cubic Laves phase Pt2Sr | r2SCAN+rVV10, harmonic | lowest cell-doubling phonon frequency (r2SCAN, negative if imaginary): 57 1/cm | maximum Γ-point phonon frequency ω_max (r²SCAN, no non-analytic term correction): 197 1/cm | min. optical phonon freq. at Γ (DFT-r2SCAN, neg. if imag.): 85 1/cm | avg. phonon freq. (DFT, r2SCAN): 115 1/cm | zero-point energy (ZPE) calculated with r2SCAN: 21.4 meV atom⁻¹ | upper-to-lower edge frequency ratio of the lowest phonon band gap from dispersion-corrected r2SCAN (1 if no gap): 1